DFT results

| Crystal | Space group | Case | Functional | Result |
|---|---|---|---|---|
| BaRu$_2$Sn$_2$B | No. 123 | - | r2SCAN | ΔE$_f$ -0.38 eV/atom |
| rock-salt MgO | - | - | r2SCAN+U+rVV10 | total magnetic moment per atom 0.00 Bohr magnetons per atom |
| HfFe2Al | Fm-3m | - | PBEsol+SOC | mean density of states in a window of roughly ±0.2 eV centred on E$_F$ 1.032 states/eV per atom; maximum atom-resolved spin moment 0.501 Bohr magnetons; magnitude of the largest atomic orbital magnetic moment 0.024 Bohr magnetons |
| triclinic WBr3Cl | P-1 | - | r2SCAN+U+rVV10 | W–Cl nearest-neighbor distance 2.44 Å; W–Br nearest-neighbor distance 2.47 Å |
| Mg$_2$ZnNpO$_6$ | No. 146 | - | r2SCAN | energy above the convex hull 47 meV atom⁻¹; E$_{coh}$ 5.32 eV/atom; crystal density 6.50 g cm⁻³; ΔH$_f$ (incl. SOC) -2.725 eV/atom |
| orthorhombic MgCuO2 | Cmme | - | r2SCAN | mean Cu spin magnetic moment including the spin polarization it induces 0.75 Bohr magnetons |
| bilayer BiI3 | - | - | r2SCAN+rVV10 | interfacial work of separation 0.184 J/m2; interlayer sliding stiffness 9.2 GPa/nm; z$_{min}$(upper-layer nuclei) − z$_{max}$(lower-layer nuclei) 3.368 Å |
| Cs$_2$Li$_2$SiTe$_4$ | No. 2 | - | r2SCAN+rVV10 | energy above the convex hull 0.0 meV atom⁻¹; E$_{coh}$ 3.14 eV/atom; crystal density 4.21 g cm⁻³; ΔH$_f$ (incl. SOC) -0.955 eV/atom |
| Li$_8$Ta$_2$O$_9$ | No. 2 | - | r2SCAN | theoretical E$_{gap}$ 4.51 eV |
| TaSi$_7$C$_8$ | No. 8 | neutral missing silicon atom (VSi) (site 6 of 7), 32-atom supercell | r2SCAN | average outward movement of the atoms coordinating the defect site 0.196 Å; maximum host-atom displacement 0.307 Å |
| WPt6In | P4/mmm | - | r2SCAN | real part of the relative permittivity at 633 nm 12; Im(ε) at 633 nm 39 |
| NaBa2PtO6 | P4/mmm | - | SevenNet-0 (machine-learned potential) | cell volume per atom 14.8 Å³ per atom |
| Sb2P4O13 | C2/c | - | r2SCAN+rVV10 | electric field gradient V$_{zz}$ at Sb -27.1 ×10²¹ V/m²; (V$_{xx}$ − V$_{yy}$)/V$_{zz}$ at the Sb site 0.15; unsigned quadrupole coupling constant (QCC) of Sb 356 MHz; max. NQR freq. (Sb) 106 MHz |
| Ca$_6$PdAu$_5$ | No. 65 | - | r2SCAN | L* 79; a* -4; color parameter b* 7; CIELAB chroma C* 8 |
| Ca$_2$Ag$_3$Ga | No. 8 | - | r2SCAN | ε$_2$ at 0.5 eV excluding the intraband (Drude) term 85; ε$_2$ at 0.75 eV excluding the intraband (Drude) term 61; ε$_2$ at 1 eV excluding the intraband (Drude) term 37; ε$_2$ at 1.25 eV excluding the intraband (Drude) term 30; ε$_2$ at 1.5 eV excluding the intraband (Drude) term 21; ε$_2$ at 2 eV excluding the intraband (Drude) term 15 |
| magnesite (MgCO3) | R-3c | - | r2SCAN | one-dimensional r.m.s. amplitude of vibration of magnesium atoms at 298 K 0.074 Å; one-dimensional r.m.s. amplitude of vibration of carbon atoms at 298 K 0.067 Å; one-dimensional r.m.s. amplitude of vibration of oxygen atoms at 298 K 0.078 Å |